Simulation summary

When holes in AsNSr₂Zn in P2₁/m is calculated with HSE06 + spin-orbit coupling, the S at carrier concentration 1e+18 cm⁻³ and T = 300 K is 432 uV/K, the S at carrier concentration 1e+19 cm⁻³ and T = 300 K is 241 uV/K, the S at carrier concentration 1e+20 cm⁻³ and T = 300 K is 96 uV/K and the S at carrier concentration 1e+21 cm⁻³ and T = 300 K is 14 uV/K.

We ran r²SCAN + spin-orbit coupling on electrons in SrAg4Sb2 in R-3m (remark: The undoped crystal's own electrons and holes change the coefficient by 10 μV/K or more up to 10²¹ per cm³ at 300 K, up to 10²¹ at 600 K and up to 10²¹ at 900 K, and the second set's often at heavier doping and lower temperature too. Those values hang on the overlap, and on giving electrons and holes the same relaxation time. r2SCAN can close a real gap. HSE06 gives these bands no gap) and found that its S at carrier concentration 1e+18 cm⁻³ and T = 300 K is -10 uV/K, its S at carrier concentration 1e+19 cm⁻³ and T = 300 K is -10 uV/K, its S at carrier concentration 1e+20 cm⁻³ and T = 300 K is -11 uV/K and its S at carrier concentration 1e+21 cm⁻³ and T = 300 K is -15 uV/K.

When holes in PtS₂ in R3̄m is calculated with HSE06 + spin-orbit coupling, the S at carrier concentration 1e+18 cm⁻³ and T = 300 K is 678 uV/K, the S at carrier concentration 1e+19 cm⁻³ and T = 300 K is 480 uV/K, the S at carrier concentration 1e+20 cm⁻³ and T = 300 K is 284 uV/K and the S at carrier concentration 1e+21 cm⁻³ and T = 300 K is 107 uV/K.

When holes in Ag₅Ba₂LaS₆ in C2/m is calculated with r²SCAN + spin-orbit coupling, the S at carrier concentration 1e+18 cm⁻³ and T = 300 K is 529 uV/K, the S at carrier concentration 1e+19 cm⁻³ and T = 300 K is 333 uV/K, the S at carrier concentration 1e+20 cm⁻³ and T = 300 K is 156 uV/K and the S at carrier concentration 1e+21 cm⁻³ and T = 300 K is 47 uV/K.

We ran HSE06 + spin-orbit coupling on electrons in CsCl-type RuZr and found that its S at carrier concentration 1e+18 cm⁻³ and T = 300 K is 5 uV/K, its S at carrier concentration 1e+19 cm⁻³ and T = 300 K is 5 uV/K, its S at carrier concentration 1e+20 cm⁻³ and T = 300 K is 5 uV/K and its S at carrier concentration 1e+21 cm⁻³ and T = 300 K is 5 uV/K.

When electrons in AgBF₄ in Pnma is calculated with r²SCAN + spin-orbit coupling, the S at carrier concentration 1e+18 cm⁻³ and T = 300 K is -432 uV/K, the S at carrier concentration 1e+19 cm⁻³ and T = 300 K is -239 uV/K and the S at carrier concentration 1e+20 cm⁻³ and T = 300 K is -83 uV/K.

We ran r²SCAN + spin-orbit coupling on holes in BaBr₆Th in Pmma and found that its S at carrier concentration 1e+18 cm⁻³ and T = 300 K is 611 uV/K, its S at carrier concentration 1e+19 cm⁻³ and T = 300 K is 414 uV/K, its S at carrier concentration 1e+20 cm⁻³ and T = 300 K is 227 uV/K and its S at carrier concentration 1e+21 cm⁻³ and T = 300 K is 84 uV/K.

We ran r²SCAN + spin-orbit coupling on holes in AgPN2 in I-42d and found that its S at carrier concentration 1e+18 cm⁻³ and T = 300 K is 616 uV/K, its S at carrier concentration 1e+19 cm⁻³ and T = 300 K is 419 uV/K, its S at carrier concentration 1e+20 cm⁻³ and T = 300 K is 231 uV/K and its S at carrier concentration 1e+21 cm⁻³ and T = 300 K is 114 uV/K.